DFT results

When NaSbHf2O6 (I-42m) is calculated with MACE-MPA-0 (machine-learned potential), the unit cell volume is 265.7 Å³, the number of atoms in the cell is 20 and the volume per atom is 13.28 Å³.

We ran r²SCAN on TaSiAs (P4/nmm) and found that its unit cell volume (Z = 2) is 96.48 Å³.

We ran GFN1-xTB (tight binding) on SnSiGe2 (Cm) and found that its unit cell volume is 202.8 Å³ and its number of formula units Z is 2.

When Sn2SiGeO8 (Cmmm) is calculated with rigid-ion Morse (force field), the unit cell volume is 248.5 Å³, the number of formula units Z is 2 and the volume per atom is 10.36 Å³.

When Ag2GeTeS2 (Cc) is calculated with r²SCAN, the unit cell volume (24 atoms) is 583.7 Å³.

We ran r²SCAN on TaNb11 (Immm) and found that its unit cell volume is 432.7 Å³, its number of formula units Z is 2 and its volume per atom is 18.03 Å³.

When CrPt4Au3 (I4/mmm) is calculated with MACE-MPA-0 (machine-learned potential), the unit cell volume (16 atoms) is 260.2 Å³.

We ran r2SCAN+rVV10 on MgZn3Te3Se (Amm2) and found that its unit cell volume is 446.5 Å³ and its number of formula units Z is 2.

When Mo3SSe5 (Cm) is calculated with r2SCAN+D3(BJ), the unit cell volume (Z = 2) is 361.2 Å³.

We ran MACE-MPA-0 (machine-learned potential) on Pt2Te (P63/mmc) and found that its unit cell volume is 117.6 Å³ and its number of formula units Z is 2.

We ran GGA-PBEsol on GaAlSiO (P3m1) and found that its unit cell volume is 70.35 Å³ and its number of atoms in the cell is 4.

We ran r²SCAN on Ba3BiSnO4 (I4/mmm) and found that its unit cell volume is 946.1 Å³, its number of atoms in the cell is 36 and its volume per atom is 26.28 Å³.

When Si5GeN8 (Cc) is calculated with PET-MAD-S 1.6 (machine-learned potential), the unit cell volume is 599.8 Å³ and the number of formula units Z is 4.

When CsAuC2 (P4/mmm) is calculated with GGA-PBEsol, the unit cell volume (4 atoms) is 115.6 Å³.

We ran LDA on zincblende indium nitride and found that its unit cell volume (Z = 4) is 119.8 Å³ and its volume per atom is 14.98 Å³.

We ran r²SCAN on NaCrOF2 (C2/c) and found that its unit cell volume (Z = 4) is 218.0 Å³.

When TaIr (Pnma) is calculated with rev-vdW-DF2, the unit cell volume is 129.7 Å³, the number of formula units Z is 4 and the volume per atom is 16.21 Å³.

We ran r²SCAN on V2SiO7 (Pa-3) and found that its unit cell volume (40 atoms) is 540.4 Å³.

We ran r²SCAN on InGa2NSb2 (Cm) and found that its unit cell volume is 281.2 Å³ and its number of atoms in the cell is 12.

We ran r2SCAN+rVV10 on magnesium polonide (P63mc) and found that its unit cell volume (4 atoms) is 145.6 Å³ and its volume per atom is 36.39 Å³.

When CaMgAuIn (Cmc21) is calculated with PET-OMAD-S (machine-learned potential), the unit cell volume is 366.0 Å³ and the number of formula units Z is 4.

When NaLi3Sr2Se4 (Cm) is calculated with HSE, the unit cell volume is 488.5 Å³ and the number of formula units Z is 2.

When Ru2Si (P-62m) is calculated with r²SCAN, the unit cell volume (Z = 3) is 120.7 Å³.

We ran r²SCAN on NbMnAs (P4/nmm) and found that its unit cell volume is 89.04 Å³ and its number of atoms in the cell is 6.

When InAl4As2Sb3 (Cm) is calculated with SevenNet-0+D3(BJ) (machine-learned potential), the unit cell volume is 544.0 Å³ and the number of formula units Z is 2.

We ran LDA on La2LuNbO7 (Ama2) and found that its unit cell volume is 590.7 Å³ and its number of formula units Z is 4.

When CuSbSe2 (P3m1) is calculated with r2SCAN+rVV10, the unit cell volume (4 atoms) is 92.72 Å³ and the volume per atom is 23.18 Å³.

When CaCoO2 (P4/mmm) is calculated with GGA-PBE, the unit cell volume is 46.90 Å³, the number of atoms in the cell is 4 and the volume per atom is 11.73 Å³.

When rocksalt manganese sulfide is calculated with r2SCAN+D3 (remark: D3 may have made this false), the unit cell volume is 135.0 Å³ and the number of formula units Z is 4.

We ran r²SCAN on magnesium acetylide (C2/c) and found that its unit cell volume is 145.9 Å³, its number of atoms in the cell is 12 and its volume per atom is 12.16 Å³.

When Ti2Rh2AsP (P-4m2) is calculated with r²SCAN, the unit cell volume is 97.07 Å³, the number of atoms in the cell is 6 and the volume per atom is 16.18 Å³.

When YZrSbO6 (P312) is calculated with HSE, the unit cell volume is 119.4 Å³ and the number of atoms in the cell is 9.